Computed values

Bi₃SbTe₆ (No. 6)
functional: rVV10
unit cell volume (10 atoms): 356.9 Å³

intermetallic Ag₂Zn₂Sn (No. 127)
functional: PET-OMAD-S (machine-learned potential)
unit cell volume (10 atoms): 175.0 Å³

tungsten ruthenium boride W₂RuB₂ (No. 127)
functional: GGA-PBEsol
unit cell volume: 110.7 Å³
number of formula units Z: 2

intermetallic Ni₄Au₃In₃ (No. 10)
functional: HISS
unit cell volume: 165.1 Å³
number of formula units Z: 1
volume per atom: 16.51 Å³

Ti₂SiN₄ (No. 14)
functional: r2SCAN+rVV10
unit cell volume: 611.5 Å³
number of atoms in the cell: 56

hP12-WB2 (P63/mmc)
functional: GGA-PBEsol
unit cell volume: 108.8 Å³
number of formula units Z: 4

intermetallic SnPb (No. 225)
functional: PET-OMAD-S (machine-learned potential)
unit cell volume (Z = 4): 241.9 Å³

SnGe₂SeTe₂ (No. 8)
functional: GGA-PBE
unit cell volume (Z = 2): 338.7 Å³
volume per atom: 28.22 Å³